Simulation summary

Formula	Space group	Method	Result
manganese vanadium iodide (MnVI4)	P2/m	r2SCAN+U+rVV10	electron occupation of the 3d subshell per manganese atom 5.2; centre of gravity of the occupied Mn 3d states with respect to the top of the valence band -4.10 eV; electron occupation of the 3d subshell per vanadium atom 3.7; centre of gravity of the occupied V 3d states with respect to the top of the valence band -0.74 eV; electron occupation of the 5p subshell per iodine atom 5.4; centre of gravity of the occupied I 5p states with respect to the top of the valence band -2.34 eV
Hg2Co2O2(SO4)2·H2O	Pbcm	r2SCAN+U	electron occupation of the 3p subshell per sulfur atom 1.2; centre of gravity of the occupied S 3p states with respect to the top of the valence band -6.69 eV; electron occupation of the 2p subshell per oxygen atom 5.0; centre of gravity of the occupied O 2p states with respect to the top of the valence band -3.61 eV
thallium lanthanum neodymium telluride (Tl3La2NdTe6)	C2/m	r2SCAN+rVV10	electron occupation of the 5d subshell per neodymium atom 1.9; electron occupation of the 5s subshell per tellurium atom 1.7; centre of gravity of the occupied Te 5s states with respect to the top of the valence band -10.72 eV; electron occupation of the 5p subshell per tellurium atom 4.5; centre of gravity of the occupied Te 5p states with respect to the top of the valence band -2.23 eV
Ba2Pd5Bi3 intermetallic	Ibam	r2SCAN+rVV10	electron occupation of the 6p subshell per bismuth atom 3.6; normalized first moment of the occupied Bi 6p projected density of states about EF -3.06 eV
Cd2K2OSe2	C2/m	r2SCAN+rVV10	electron occupation of the 3p subshell per potassium atom 6.0; centre of gravity of the occupied K 3p states with respect to the top of the valence band -13.03 eV; electron occupation of the 4d subshell per cadmium atom 10; centre of gravity of the occupied Cd 4d states with respect to the top of the valence band -7.58 eV; electron occupation of the 2p subshell per oxygen atom 5.4; centre of gravity of the occupied O 2p states with respect to the top of the valence band -1.24 eV
Y5ScAl4 intermetallic	P4/mmm	r²SCAN	electron occupation of the 4d subshell per yttrium atom 2.2; normalized first moment of the occupied Y 4d projected density of states about EF -1.84 eV; electron occupation of the 3d subshell per scandium atom 1.7; normalized first moment of the occupied Sc 3d projected density of states about EF -0.88 eV; electron occupation of the 3p subshell per aluminum atom 2.2; normalized first moment of the occupied Al 3p projected density of states about EF -2.15 eV
ScIr2	P63/mmc	r²SCAN	electron occupation of the 3d subshell per scandium atom 1.8; normalized first moment of the occupied Sc 3d projected density of states about EF -2.64 eV; electron occupation of the 5d subshell per iridium atom 7.9; normalized first moment of the occupied Ir 5d projected density of states about EF -3.57 eV
Bi2Ca6NS	Fm-3m	r2SCAN+rVV10	electron occupation of the 6s subshell per bismuth atom 1.8; normalized first moment of the occupied Bi 6s projected density of states about EF -11.74 eV; electron occupation of the 6p subshell per bismuth atom 4.8; normalized first moment of the occupied Bi 6p projected density of states about EF -3.25 eV; electron occupation of the 2p subshell per nitrogen atom 4.9; normalized first moment of the occupied N 2p projected density of states about EF -3.90 eV
titanium nickel antimonide (Ti2NiSb2)	P6_3/mmc	r²SCAN	electron occupation of the 3d subshell per titanium atom 3.0; normalized first moment of the occupied Ti 3d projected density of states about EF -2.03 eV; electron occupation of the 3d subshell per nickel atom 9.0; normalized first moment of the occupied Ni 3d projected density of states about EF -2.39 eV; electron occupation of the 5s subshell per antimony atom 1.6; normalized first moment of the occupied Sb 5s projected density of states about EF -10.63 eV
lanthanum indium germanide (LaInGe2)	P4_2mc	r²SCAN	electron occupation of the 5p subshell per indium atom 1.7; normalized first moment of the occupied In 5p projected density of states about EF -3.61 eV; electron occupation of the 4s subshell per germanium atom 1.4; normalized first moment of the occupied Ge 4s projected density of states about EF -8.23 eV; electron occupation of the 4p subshell per germanium atom 2.6; normalized first moment of the occupied Ge 4p projected density of states about EF -2.86 eV
HfZrO	P21/c	r²SCAN	electron occupation of the 5d subshell per hafnium atom 2.7; normalized first moment of the occupied Hf 5d projected density of states about EF -2.30 eV; electron occupation of the 4d subshell per zirconium atom 2.9; normalized first moment of the occupied Zr 4d projected density of states about EF -2.10 eV; electron occupation of the 2p subshell per oxygen atom 4.8; normalized first moment of the occupied O 2p projected density of states about EF -7.20 eV
alpha-thallium tellurite	-	r2SCAN+rVV10	electron occupation of the 5p subshell per tellurium atom 2.0; centre of gravity of the occupied Te 5p states with respect to the top of the valence band -4.40 eV; electron occupation of the 2p subshell per oxygen atom 4.9; centre of gravity of the occupied O 2p states with respect to the top of the valence band -2.85 eV
NpRb2SbTe4	P2/m	r2SCAN+rVV10	electron occupation of the 4p subshell per rubidium atom 6.0; centre of gravity of the occupied Rb 4p states with respect to the top of the valence band -11.54 eV; electron occupation of the 6d subshell per neptunium atom 1.9; electron occupation of the 5f subshell per neptunium atom 4.2; centre of gravity of the occupied Np 5f states with respect to the top of the valence band -0.36 eV; electron occupation of the 5s subshell per antimony atom 2.0
lutetium oxysulfate (Lu2O2(SO4))	C2/c	r²SCAN	electron occupation of the 2p subshell per oxygen atom 4.9; centre of gravity of the occupied O 2p states with respect to the top of the valence band -3.04 eV
HfVMn4 intermetallic	R3m	r²SCAN	electron occupation of the 5d subshell per hafnium atom 3.3; normalized first moment of the occupied Hf 5d projected density of states about EF -2.27 eV; electron occupation of the 3d subshell per vanadium atom 3.8; normalized first moment of the occupied V 3d projected density of states about EF -1.74 eV; electron occupation of the 3d subshell per manganese atom 5.7; normalized first moment of the occupied Mn 3d projected density of states about EF -2.85 eV
double perovskite O6RuSr2Tm	-	r²SCAN	electron occupation of the 5d subshell per thulium atom 1.3; centre of gravity of the occupied Tm 5d states with respect to the top of the valence band -3.14 eV; electron occupation of the 4d subshell per ruthenium atom 5.5; centre of gravity of the occupied Ru 4d states with respect to the top of the valence band -4.22 eV; electron occupation of the 2p subshell per oxygen atom 5.0; centre of gravity of the occupied O 2p states with respect to the top of the valence band -2.57 eV